Computed values

compound; space group; theory; result
ordered Mg0.25Hg0.75S; Amm2, orthorhombic; PBE+D3(BJ); "cell volume V 400.7 Å³; number of atoms in the cell 16; volume per atom 25.04 Å³"
CaCu2Ga; R-3m; HSE06 hybrid DFT; "volume of the conventional unit cell (hexagonal axes) 234.2 Å³; number of formula units Z 3; volume per atom 19.52 Å³"
YGe2; P6/mmm; DFT-LDA; "cell volume V (Z = 1) 60.94 Å³; volume per atom 20.31 Å³"
MgLiAgO2; C2/m, monoclinic; DFT (PBEsol); "unit cell volume 218.7 Å³; number of atoms in the cell 20"